## PdTiS2 (R-3m)
r2SCAN results
single-crystal elastic constant C11: 117 GPa
single-crystal elastic constant C12: 38.4 GPa
single-crystal elastic constant C13: 73.0 GPa
single-crystal elastic constant C33: 341 GPa
single-crystal elastic constant C44: 11.7 GPa
single-crystal elastic constant C14: 0.8 GPa

## AlCo₂Mg₂ (#71)
r2SCAN results
single-crystal elastic constant C44: 15.7 GPa
single-crystal elastic constant C55: 36.5 GPa
single-crystal elastic constant C66: 45.2 GPa